Simulation summary

Q: What does GGA-PBEsol give for Hf2ZrVN4 (space group Cmmm)?
A: The unit cell volume (Z = 2) is 173.8 Å³.

Q: What does MACE-MPA-0 (machine-learned potential) give for TiPdNiSn (space group F-43m)?
A: The unit cell volume is 250.5 Å³, the number of atoms in the cell is 16 and the volume per atom is 15.66 Å³.

Q: What does vdW-DF-C09 give for Mg2Zn3Se4Te (space group Imm2)?
A: The unit cell volume is 514.2 Å³ and the number of formula units Z is 2.

Task: estimate the r²SCAN result for Pt3Ge2 (space group P-3m1).
Answer: unit cell volume (Z = 1) 85.24 Å³ and volume per atom 17.05 Å³

Task: estimate the r²SCAN result for CaCu2In (space group P63/mmc).
Answer: unit cell volume 166.2 Å³, number of formula units Z 2 and volume per atom 20.78 Å³

Task: estimate the r²SCAN result for Nb2Cr4Ga3C3 (space group C2/c).
Answer: unit cell volume 583.7 Å³ and number of formula units Z 4

Q: What does GGA-PBEsol give for Mg3Zn2O5 (space group R-3m)?
A: The unit cell volume (hexagonal axes) is 284.9 Å³ and the number of formula units Z is 3.

Q: What does SevenNet-0 (machine-learned potential) give for Zn2Zr3O8 (space group C2/m)?
A: The unit cell volume (Z = 2) is 347.0 Å³ and the volume per atom is 13.35 Å³.